Computed values

Crystal & Symmetry & Method & Result \\
\hline
monoclinic AuPSe2 & Pm & r2SCAN+D3(BJ) & volume of the unit cell (Z = 1) 98.33 Å³ \\
orthorhombic CsMgAgSe2 & Cmme & optPBE-vdW & unit cell volume 622.6 Å³; number of atoms in the cell 20 \\
Cd4Se3S & Pmn21 & r2SCAN+rVV10 & unit-cell volume 440.5 Å³; number of formula units Z 2 \\
Mo4Co2C & Fd-3m & PBEsol & unit cell volume (Z = 16) 1390 Å³ \\
monoclinic Hg2BeF4 & P2/c & r2SCAN & cell volume V (14 atoms) 225.1 Å³; volume per atom 16.08 Å³ \\
SrPa2O6 & Fddd & r2SCAN & cell volume V 1974 Å³; number of formula units Z 16; volume per atom 13.71 Å³ \\
TiAu2 & I4/mmm & PBEsol & cell volume 99.56 Å³; number of atoms in the cell 6 \\
Sr5Co2F16 & Ccce & r2SCAN+U & unit cell volume 1361 Å³; number of atoms in the cell 92 \\